Computed values

According to r2SCAN, orthorhombic CePd₅Ge₃ (Pnma) has a density of states at the Fermi energy of 0.42 per eV per atom.

At the r2SCAN level, TlBiCdF6 (P-31c) shows a calculated band-gap energy of 4.4 eV.

At the r2SCAN+rVV10 level, tetragonal Sr₈Bi₅I (I4̄) shows an elastic shear modulus of 19.5 GPa, an elastic modulus of 48.3 GPa, a Poisson ratio of 0.24, a density of 5.98 g/cc, a B of 30.9 GPa and an AU of 0.27.

According to r2SCAN+U, trigonal NiIrAsO₆ (P3̄1c) has an As quadrupolar coupling constant CQ (absolute value) of 20.6 MHz, an As NQR frequency ν_NQR (highest line) of 10.3 MHz, a Vzz at the O nucleus of -10.4 ×10²¹ V/m², an EFG asymmetry (O) of 0.39, an O quadrupolar coupling constant CQ (absolute value) of 6.43 MHz and an O NQR frequency ν_NQR (highest line) of 1.87 MHz.

According to HSE06, orthorhombic In₃GaN₃Sb (Pmm2) (remark: without LO-TO splitting) has a highest-frequency Γ mode without LO–TO splitting of 603 cm⁻¹.

At the r2SCAN+rVV10 level, monoclinic Rb₂TlYCl₆ (P2₁/c) shows a calculated smallest direct gap of 4.65 eV and a calculated E_gap with SO coupling of 4.26 eV.

According to HSE06, trigonal TlCuTcBr₆ (P312) has a calculated smallest direct gap of 1.21 eV.

According to an estimate of Ce³⁺'s light (r2SCAN+U ΔSCF and a learned potential's force constants), orthorhombic Li₂SrO₂ (Pnma) has an estimated Stokes shift of the Ce³⁺ emission of 0.46 eV and an estimated FWHM of each of the two Ce³⁺ emission bands at 300 K of 272 meV.